Calculated properties

crystal, space group, theory, result
ScIn2I5, Cm, r2SCAN+rVV10, unit cell volume (16 atoms) 659.2 Å³; volume per atom 41.20 Å³
Zn2AuAl, P4/mmm, MS1, cell volume (4 atoms) 61.39 Å³
IrAsTe, P213, r2SCAN+rVV10, volume of the conventional unit cell (Z = 4) 236.4 Å³
TaTiW2, Fm-3m, PET-OMAD-S (machine-learned potential), unit-cell volume 256.9 Å³; number of formula units Z 4
Se, P3121, DFT (LDA), unit cell volume 68.62 Å³; number of atoms in the cell 3
Ti3Ga, I4/mmm, PET-OMat-S (machine-learned potential), cell volume V 131.4 Å³; number of formula units Z 2
MgGe3O4, I4mm, optB88-vdW, unit-cell volume 239.1 Å³; number of atoms in the cell 16
AgPd2Se3, P-3m1, r2SCAN+rVV10, volume of the unit cell 240.4 Å³; number of formula units Z 2; volume per atom 20.03 Å³
Ti3Zn2Ga, Cmmm, DFT-PBEsol, cell volume V (12 atoms) 178.9 Å³
Laves phase CsBi2, Fd-3m, DFT (r2SCAN), cell volume 937.0 Å³; number of atoms in the cell 24
Al3Ga2P4Sb, Cm, DFT-PBE, volume of the conventional unit cell (20 atoms) 449.3 Å³
Sc2Ga4O9, P-3c1, DFT (r2SCAN), conventional cell volume (30 atoms) 309.0 Å³
Sn2SbI, P4/mmm, DFT-PBE, volume of the unit cell (4 atoms) 134.8 Å³
rock-salt ZrC, Fm-3m, WC, volume of the conventional unit cell 102.3 Å³; number of formula units Z 4
ZrTaSnS6, P3m1, r2SCAN+D3(BJ), unit cell volume 194.5 Å³; number of atoms in the cell 9
MgCd2NiO4, P3m1, DFT-PBEsol, unit-cell volume 109.1 Å³; number of atoms in the cell 8
Nb2CuSi2, Immm, r2SCAN+rVV10, cell volume V (10 atoms) 144.1 Å³; volume per atom 14.41 Å³
In2GeSiO7, Cm, MACE-MPA-0 (machine-learned potential), unit cell volume 284.9 Å³; number of atoms in the cell 22
LuAlF6, P312, DFT (r2SCAN), cell volume V (Z = 1) 100.3 Å³
Ba6Pd3Au, P21/m, DFT (r2SCAN), unit cell volume 772.6 Å³; number of atoms in the cell 20
HfTi3, P4/mmm, MACE-MPA-0 (machine-learned potential), unit cell volume (4 atoms) 74.30 Å³; volume per atom 18.58 Å³
Ga3BAs4, P-43m, PET-OMat-S (machine-learned potential), conventional cell volume 168.0 Å³; number of atoms in the cell 8
Al3Cu4, I4/mmm, DFT (r2SCAN), unit cell volume (14 atoms) 179.1 Å³
TcF6, P-31m, rev-vdW-DF2, volume of the unit cell 95.85 Å³; number of atoms in the cell 7; volume per atom 13.69 Å³